Q: What does r2SCAN give for an As substitutional on O (As_{O}) (next to 2 Mo and 1 Zn) in Zn2Mo3O8 (space group P6_3mc) (1 of 16 replaced)?
A: The average distance from the impurity site to the 3 nearest atoms is 2.412 Å.

Task: estimate the r2SCAN+SOC result for holes in RbAuBr4 (space group P21/c) (remark: The undoped crystal's own electrons and holes change the coefficient by 10 μV/K or more up to 10¹⁸ per cm³ at 900 K, and the second set's often at heavier doping and lower temperature too. Those values hang on the gap, and on giving electrons and holes the same relaxation time. r2SCAN usually makes a gap too narrow; The holes are so heavy that they may hop rather than move in bands, which the calculation assumes).
Answer: largest ratio of power factor to scattering time at 300 K 11 ×10¹⁰ W/(m K² s), largest ratio of power factor to scattering time at 600 K 15 ×10¹⁰ W/(m K² s) and largest ratio of power factor to scattering time at 900 K 15 ×10¹⁰ W/(m K² s)

Q: What does r2SCAN+SOC give for SrCd2As2 (space group P-3m1) (remark: The undoped crystal's own electrons and holes change the coefficient by 10 μV/K or more up to 10¹⁸ per cm³ at 900 K, and the second set's often at heavier doping and lower temperature too. Those values hang on the gap, and on giving electrons and holes the same relaxation time. r2SCAN usually makes a gap too narrow. HSE06 gives these bands a gap of 0.84 eV)?
A: The σ/τ at zero doping and T = 600 K is 0.0050 ×10¹⁸ per Ω m s and the σ/τ at zero doping and T = 900 K is 0.086 ×10¹⁸ per Ω m s.

Task: estimate the CHGNet 0.3.0 (machine-learned potential) result for CdZn3Se4 (space group P-4m2) (-1.5% biaxial strain in the (110) plane).
Answer: energy relative to the unstrained structure 1.618 meV per atom and average in-plane stress (tensile positive) -0.616 GPa